Within DFT-r2SCAN, Pd7Ge2Bi [I4/mmm] is found to have a formation energy from the elements of -0.39 eV/atom.
Within DFT-PBEsol, Cu3Al2Co2 [I4mm] is found to have a formation energy from the elements of -0.17 eV/atom.
C11H20N2O3 [P1] was studied in SevenNet-0+D3(BJ) (machine-learned potential), where its formation energy from the elements equals -0.38 eV/atom.
Pb4La3BiO14 [C2] was studied in DFT-r2SCAN, where its formation energy from the elements equals -2.03 eV/atom.